First-principles data

Compound	Space group	Functional	Result
orthorhombic Zr₂HfGeO₈	C222	MACE-MPA-0 (machine-learned potential)	unit cell volume (Z = 2) 329.5 Å³; volume per atom 13.73 Å³
orthorhombic barium bromide	-	B3LYP	unit cell volume 446.9 Å³; number of formula units Z 4
La2ScYO6	P4/mmm	MACE-MPA-0 (machine-learned potential)	unit cell volume (Z = 1) 148.7 Å³; volume per atom 14.87 Å³
trigonal TlPbRbBr₆	P312	HSE	unit cell volume 373.8 Å³; number of formula units Z 1
In2SbAs	P-4m2	DFT-LDA	unit cell volume 242.7 Å³; number of formula units Z 2
three-layer Aurivillius Ti₃Bi₂La₂O₁₂	-	HSE	unit cell volume 478.0 Å³; number of formula units Z 2
GaSe	C2/m	vdW-DF2	unit cell volume 675.9 Å³; number of formula units Z 12
rhombohedral Ta₄Na₂O₁₁	R3̄c	optB86b-vdW	unit cell volume (hexagonal axes, 102 atoms) 1235 Å³; volume per atom 12.11 Å³